With DFT (r2SCAN), we obtain for ZrZn12 (I4/mmm) an unscreened Drude plasma frequency ħω_p of 5.30 eV, a lowest principal unscreened plasma frequency of 4.88 eV, a lowest plasmon frequency of 13.01 eV, a solar-weighted absorptance of an optically thick sample of 38 %, a luminous transmittance of a 10 nm thick film of 13 % and a width of the hyperbolic frequency range of 0.00 eV. Calculations on the InSbS₄ (011) surface (P2/m) (top layer a half-occupied layer of Sb, then 2 S, from the bulk band edges) with hybrid DFT (HSE06) yield a surface IP of 6.23 eV. With r2SCAN+rVV10 with HSE06 band edges, we obtain for trigonal Ge₂Sb₂Te₅ (0001) grown on rhombohedral Al₂O₃ (0001) a valence band offset (Ge₂Sb₂Te₅ relative to Al₂O₃) of 2.40 eV and a conduction band offset (Ge₂Sb₂Te₅ relative to Al₂O₃) of -5.46 eV. Calculations on V on Ca's site in CaV2O6 (C2/m) with hybrid DFT (HSE06) yield an ε(+2/+3) − E_v of 0.80 eV, an E_c − ε(+2/+3) of 3.70 eV, an ε(+1/+2) − E_v of 1.89 eV, an E_c − ε(+1/+2) of 2.61 eV, an ε(0/+1) − E_v of 3.47 eV and an E_c − ε(0/+1) of 1.04 eV. With DFT (r2SCAN), we obtain for Hf₄CoPdP₂ (Pm) a formation enthalpy of -0.95 eV atom⁻¹. With r2SCAN shifted to the HSE06 gap, we obtain for CsNbO3 (P21/c) a refractive index (589 nm, 22° from c) of 1.90, a refractive index along the b axis at 589 nm of 1.92 and a n (λ = 589 nm, E at 25° to a) of 1.94. With DFT (PBEsol), we obtain for Cs₂NaZnF₆ (Fm3̄m) (at p = 8 GPa) a lowest optical phonon frequency at Γ (imaginary shown as negative) of 88.00 1/cm. With AMSET without the carriers' screening of phonons (r2SCAN's bands fitted to HSE06's, with spin-orbit coupling), we obtain for BiRuTe (P2₁/c) an electron mobility at 600 K (AMSET) of 54 cm²/Vs, a peak n-type thermoelectric power factor S²σ at 600 K from AMSET of 39.6 μW/(cm K²), an n-type Seebeck coefficient S (10¹⁹ cm⁻³, 600 K, AMSET) of -403 uV/K, a maximum figure of merit zT under electron doping at 600 K using an assumed lattice thermal conductivity of 1.09, an electron mobility μ_e at 600 K along the second-highest-mobility axis (AMSET) of 70 cm²/Vs and an intrinsic electron–polar-phonon scattering rate at 600 K of 38.3 per ps.